Computed values

r2SCAN predicts that orthorhombic Sr2Ir3Al9 [Cmcm] has a ΔE_hull of 0.0 meV/atom, an atomisation energy per atom of 4.83 eV/atom, a D(EF) of 0.28 per eV per atom, a bare electronic specific heat coefficient γ of 9.4 mJ/(mol K²), a density ρ of 6.67 g/cm³ and a formation energy per atom including spin-orbit coupling of -0.732 eV/atom.

r2SCAN predicts that monoclinic CaMg3Ge2 [C2/m] has a ΔE_hull of 122 meV/atom, an atomisation energy per atom of 2.88 eV/atom, a D(EF) of 0.26 per eV per atom, a bare electronic specific heat coefficient γ of 3.72 mJ/(mol K²) and a density ρ of 3.19 g/cm³.

r2SCAN gives orthorhombic Ag4Zn [Immm] a ΔE_hull of 17 meV/atom, an atomisation energy per atom of 2.60 eV/atom, a D(EF) of 0.26 per eV per atom, a bare electronic specific heat coefficient γ of 3.10 mJ/(mol K²) and a density ρ of 9.91 g/cm³.

r2SCAN gives orthorhombic Hf2Co2Al [Immm] a ΔE_hull of 83 meV/atom, an atomisation energy per atom of 5.55 eV/atom, a D(EF) of 0.53 per eV per atom, a bare electronic specific heat coefficient γ of 6.25 mJ/(mol K²), a density ρ of 10.77 g/cm³ and a formation energy per atom including spin-orbit coupling of -0.407 eV/atom.

r2SCAN gives orthorhombic Sc6Ru5Al [Immm] a ΔE_hull of 0.0 meV/atom, an atomisation energy per atom of 5.55 eV/atom, a D(EF) of 0.38 per eV per atom, a bare electronic specific heat coefficient γ of 10.7 mJ/(mol K²) and a density ρ of 6.64 g/cm³.

r2SCAN gives tetragonal Ta4Nb5W [P4/mmm] a ΔE_hull of 27 meV/atom, an atomisation energy per atom of 7.20 eV/atom, a D(EF) of 1.24 per eV per atom, a bare electronic specific heat coefficient γ of 29.3 mJ/(mol K²), a density ρ of 12.81 g/cm³ and a formation energy per atom including spin-orbit coupling of 0.001 eV/atom.

r2SCAN gives tetragonal CaAuGa5 [P4/mmm] a ΔE_hull of 142 meV/atom, an atomisation energy per atom of 3.08 eV/atom, a D(EF) of 0.36 per eV per atom, a bare electronic specific heat coefficient γ of 5.88 mJ/(mol K²), a density ρ of 7.15 g/cm³ and a formation energy per atom including spin-orbit coupling of -0.273 eV/atom.

r2SCAN predicts that tetragonal Sr2AgAl4Ge3 [P-4m2] has a ΔE_hull of 122 meV/atom, an atomisation energy per atom of 3.57 eV/atom, a D(EF) of 0.28 per eV per atom, a bare electronic specific heat coefficient γ of 6.7 mJ/(mol K²) and a density ρ of 4.67 g/cm³.

r2SCAN+rVV10 gives rhombohedral Y8SnBi3Te4 [R-3m] a ΔE_hull of 7 meV/atom, an atomisation energy per atom of 4.85 eV/atom, a D(EF) of 0.36 per eV per atom, a bare electronic specific heat coefficient γ of 13.6 mJ/(mol K²), a density ρ of 6.80 g/cm³ and a formation energy per atom including spin-orbit coupling of -1.348 eV/atom.

r2SCAN gives cubic Mn2FeGa [Fm-3m] a ΔE_hull of 63 meV/atom, an atomisation energy per atom of 3.58 eV/atom, a D(EF) of 0.56 per eV per atom, a bare electronic specific heat coefficient γ of 5.24 mJ/(mol K²) and a density ρ of 7.39 g/cm³.

r2SCAN predicts that BiInSbO6 [P42nm] has a ΔE_hull of 70 meV/atom, an atomisation energy per atom of 4.15 eV/atom, a D(EF) of 0.24 per eV per atom, a bare electronic specific heat coefficient γ of 5.13 mJ/(mol K²), a density ρ of 7.54 g/cm³ and a formation energy per atom including spin-orbit coupling of -1.395 eV/atom.

r2SCAN gives Sr2Zn2Sn [C2/m] a ΔE_hull of 96 meV/atom, an atomisation energy per atom of 2.39 eV/atom, a D(EF) of 0.32 per eV per atom, a bare electronic specific heat coefficient γ of 3.80 mJ/(mol K²), a density ρ of 4.96 g/cm³ and a formation energy per atom including spin-orbit coupling of -0.434 eV/atom.

r2SCAN gives tetragonal La2TaPt4Ge3 [P-4m2] a ΔE_hull of 73 meV/atom, an atomisation energy per atom of 5.97 eV/atom, a D(EF) of 0.70 per eV per atom, a bare electronic specific heat coefficient γ of 16.5 mJ/(mol K²), a density ρ of 12.21 g/cm³ and a formation energy per atom including spin-orbit coupling of -0.941 eV/atom.

r2SCAN gives TaCuSi [Imma] a ΔE_hull of 33 meV/atom, an atomisation energy per atom of 5.91 eV/atom, a D(EF) of 0.12 per eV per atom, a bare electronic specific heat coefficient γ of 0.87 mJ/(mol K²), a density ρ of 11.3 g/cm³ and a formation energy per atom including spin-orbit coupling of -0.402 eV/atom.

r2SCAN gives orthorhombic VIrPd2 [Amm2] a ΔE_hull of 91 meV/atom, an atomisation energy per atom of 5.28 eV/atom, a D(EF) of 0.73 per eV per atom, a bare electronic specific heat coefficient γ of 6.88 mJ/(mol K²), a density ρ of 13.4 g/cm³ and a formation energy per atom including spin-orbit coupling of -0.280 eV/atom.

r2SCAN+U gives trigonal MnRhIrO6 [P-31c] a ΔE_hull of 153 meV/atom, a D(EF) of 0.34 per eV per atom, a bare electronic specific heat coefficient γ of 7.11 mJ/(mol K²), a density ρ of 7.76 g/cm³ and a formation energy per atom including spin-orbit coupling of -1.189 eV/atom.

r2SCAN gives V12FeGa3 [Pmmm] a ΔE_hull of 30 meV/atom, an atomisation energy per atom of 4.53 eV/atom, a D(EF) of 1.07 per eV per atom, a bare electronic specific heat coefficient γ of 40.2 mJ/(mol K²) and a density ρ of 6.90 g/cm³.

r2SCAN predicts that monoclinic La8CoCu2 [C2/m] has a ΔE_hull of 45 meV/atom, an atomisation energy per atom of 4.04 eV/atom, a D(EF) of 0.97 per eV per atom, a bare electronic specific heat coefficient γ of 25.1 mJ/(mol K²) and a density ρ of 6.66 g/cm³.

r2SCAN gives monoclinic TaCrSi4 [C2/m] a ΔE_hull of 102 meV/atom, an atomisation energy per atom of 5.28 eV/atom, a D(EF) of 0.31 per eV per atom, a bare electronic specific heat coefficient γ of 4.44 mJ/(mol K²), a density ρ of 7.28 g/cm³ and a formation energy per atom including spin-orbit coupling of -0.261 eV/atom.

r2SCAN predicts that orthorhombic Ti3NiIr2ZnAl2 [Amm2] has a ΔE_hull of 26 meV/atom, an atomisation energy per atom of 5.39 eV/atom, a D(EF) of 0.50 per eV per atom, a bare electronic specific heat coefficient γ of 10.71 mJ/(mol K²), a density ρ of 8.94 g/cm³ and a formation energy per atom including spin-orbit coupling of -0.766 eV/atom.

r2SCAN gives tetragonal LaZn2Al2 [I4/mmm] a ΔE_hull of 0.0 meV/atom, an atomisation energy per atom of 3.32 eV/atom, a D(EF) of 0.30 per eV per atom, a bare electronic specific heat coefficient γ of 3.50 mJ/(mol K²) and a density ρ of 5.44 g/cm³.

r2SCAN gives rhombohedral RhIr2Sn4 [R-3m] a ΔE_hull of 43 meV/atom, an atomisation energy per atom of 4.97 eV/atom, a D(EF) of 0.36 per eV per atom, a bare electronic specific heat coefficient γ of 5.95 mJ/(mol K²), a density ρ of 11.26 g/cm³ and a formation energy per atom including spin-orbit coupling of -0.285 eV/atom.

r2SCAN predicts that hexagonal dihafnium silicide (Hf2Si) [P6_3/mmc] has a ΔE_hull of 299 meV/atom, an atomisation energy per atom of 6.29 eV/atom, a D(EF) of 0.26 per eV per atom, a bare electronic specific heat coefficient γ of 1.83 mJ/(mol K²), a density ρ of 11.71 g/cm³ and a formation energy per atom including spin-orbit coupling of -0.490 eV/atom. In the lab, Hf2Si (I4/mcm) shows a formation enthalpy of -190 kJ/mol (298 K). In the lab, Hf2Si (tetragonal, I4/mcm) shows a density of 11.7 g/cm³ (calculated from lattice constants).

r2SCAN predicts that Rh4AgZn5 [P4/mmm] has a ΔE_hull of 23 meV/atom, an atomisation energy per atom of 3.58 eV/atom, a D(EF) of 0.34 per eV per atom, a bare electronic specific heat coefficient γ of 8.1 mJ/(mol K²) and a density ρ of 10.25 g/cm³.